First-principles data

Task: estimate the GW (G₀W₀@PBEsol) result for MgZnO2 [P3m1, #156].
Answer: computed band gap 3.6 eV
Experimentally, Mg0.5Zn0.5O (alloy) has a band gap of 4.5 eV (film, metastable solid solution).

Q: What does SCAN give for hexagonal InGaO3 (ε_[0001] = +0.8%, uniaxial)?
A: The computed band gap is 2.1 eV.
Measurements on unstrained InGaO3 (β-Ga2O3 type, C2/m) find a band gap of 3.3 eV (approximate).

Q: What does SCAN give for In4GaAs5 [Imm2, #44]?
A: The computed band gap is 0.0 eV.
As measured, Ga0.2In0.8As (alloy, F-43m) has a band gap of 0.51 eV (film, 300 K, direct; epitaxial single crystal on (100) GaAs, n = 1e17-1e18 cm-3, electroreflectance).

Task: estimate the DFT-HSE06 result for K2Al2Sb2O7 [P-3m1, #164].
Answer: computed band gap 4.6 eV